First-principles data

With HSE06 hybrid DFT, we obtain for Na₂Ge₄O₉ [Pca2₁, #29] an E_form of -1.7 eV/atom.

Calculations on Zn₆SSe₂Te₃ [Pm, #6] with MACE-MPA-0 (machine-learned potential) yield a bulk modulus B_0 of 50 GPa.

Calculations on the (100) facet of Sn₂Nb [I4/mmm, #139] (9.1 Å film) with r2SCAN+SOC yield a DOS near E_F (about ±0.2 eV) of 0.752 states/eV per atom.

With MACE-MPA-0+D3(BJ) (machine-learned potential), we obtain for KRbH₂S₂O₆ [P1, #1] (1 + 1 superlattice) an E_form of -1.7 eV/atom.

Calculations on NiBiLaGeO₆ [R3, #146] (ion: O, by: vacancy, directions: 3) with a search for hops corrected in HSE06 (with a learned potential, which alone relaxed some or all structures) (remark: here with no correction for the supercell's size) yield an O vacancy migration barrier for 3D diffusion (HSE06) of 0.47 eV.

Calculations on the (201̄) facet of NbTlI₃Br₂Cl [Cc, #9] with r2SCAN+rVV10 yield a surface formation energy of 0.2 J/m².

With HSE06 hybrid DFT, we obtain for PtNiAl2 [I-4m2] a calculated band gap of 0.0 eV.

With r2SCAN meta-GGA, we obtain for AlTa₂C [R3m, #160] a density of electronic states at ε_F of 0.31 per eV per atom.